Calculated properties

DFT (r2SCAN) gives Pt2Sr4Zn3 in C2/m an unscreened Drude ħω_p of 3.08 eV, a minimum principal-axis bare plasma energy ħω_p,min of 2.36 eV, a lowest-energy plasmon of 8.30 eV, a −ε1/ε2 at 633 nm of 0.61, a solar absorptance at zero transmittance of 41 % and a T_vis of a 10 nm film of 41 %. DFT (r2SCAN) predicts that Au3Ca2Si in Cm has an unscreened Drude ħω_p of 3.58 eV, a minimum principal-axis bare plasma energy ħω_p,min of 3.12 eV, a lowest-energy plasmon of 11.40 eV, a solar absorptance at zero transmittance of 44 %, a T_vis of a 10 nm film of 26 % and a spectral width of the hyperbolic regime of 0.00 eV. DFT (r2SCAN) gives Al2CaPd2 in I4/mmm an unscreened Drude ħω_p of 5.83 eV, a minimum principal-axis bare plasma energy ħω_p,min of 4.30 eV, a lowest-energy plasmon of 11.43 eV, a −ε1/ε2 at 633 nm of 1.6, a solar absorptance at zero transmittance of 24 % and a T_vis of a 10 nm film of 44 %. DFT (r2SCAN) predicts that La2Fe2Al in P4/mbm has an unscreened Drude ħω_p of 3.51 eV, a minimum principal-axis bare plasma energy ħω_p,min of 3.18 eV, a lowest-energy plasmon of 12.87 eV, a −ε1/ε2 at 633 nm of 0.24, a solar absorptance at zero transmittance of 38 % and a T_vis of a 10 nm film of 22 %. DFT (r2SCAN) predicts that InMg2Sn2 in P4/mbm has an unscreened Drude ħω_p of 6.43 eV, a minimum principal-axis bare plasma energy ħω_p,min of 4.77 eV, a lowest-energy plasmon of 12.43 eV, a −ε1/ε2 at 633 nm of 0.58, a solar absorptance at zero transmittance of 24 % and a T_vis of a 10 nm film of 13 %. DFT (r2SCAN) gives AuHfMgZn in F-43m an unscreened Drude ħω_p of 5.34 eV, a lowest-energy plasmon of 13.34 eV, an interband absorption onset energy of 0.53 eV, a −ε1/ε2 at 633 nm of 0.35, a solar absorptance at zero transmittance of 43 % and a T_vis of a 10 nm film of 37 %. DFT (r2SCAN) gives Mg23Y6Zn in Fm-3m an unscreened Drude ħω_p of 2.64 eV, a lowest-energy plasmon of 11.31 eV, a −ε1/ε2 at 633 nm of 0.55, a solar absorptance at zero transmittance of 30 %, a T_vis of a 10 nm film of 23 % and an average interband ε₂ between 800 and 2500 nm of 52. DFT (r2SCAN) gives Y4Mg in R-3m an unscreened Drude ħω_p of 2.64 eV, a minimum principal-axis bare plasma energy ħω_p,min of 1.47 eV, a lowest-energy plasmon of 11.73 eV, a −ε1/ε2 at 633 nm of 0.25, a solar absorptance at zero transmittance of 43 % and a T_vis of a 10 nm film of 28 %. DFT (r2SCAN) gives FeGa2Ta6 in P-62m an unscreened Drude ħω_p of 3.75 eV, a minimum principal-axis bare plasma energy ħω_p,min of 2.07 eV, a lowest-energy plasmon of 20.58 eV, a solar absorptance at zero transmittance of 42 %, a T_vis of a 10 nm film of 20 % and a spectral width of the hyperbolic regime of 0.00 eV. DFT (r2SCAN) predicts that Al6PdRu5 in Immm has an unscreened Drude ħω_p of 5.09 eV, a minimum principal-axis bare plasma energy ħω_p,min of 4.46 eV, a lowest-energy plasmon of 23.01 eV, a solar absorptance at zero transmittance of 40 %, a T_vis of a 10 nm film of 43 % and a spectral width of the hyperbolic regime of 0.00 eV. DFT (r2SCAN) gives Co3Pt2V3 in Pmmm an unscreened Drude ħω_p of 4.01 eV, a minimum principal-axis bare plasma energy ħω_p,min of 3.59 eV, a lowest-energy plasmon of 12.01 eV, a solar absorptance at zero transmittance of 37 %, a T_vis of a 10 nm film of 12 % and a spectral width of the hyperbolic regime of 0.00 eV. DFT (r2SCAN) gives Cr2LaP2 in I4/mmm an unscreened Drude ħω_p of 2.66 eV, a minimum principal-axis bare plasma energy ħω_p,min of 1.49 eV, a lowest-energy plasmon of 16.31 eV, a solar absorptance at zero transmittance of 52 %, a T_vis of a 10 nm film of 28 % and a spectral width of the hyperbolic regime of 0.00 eV.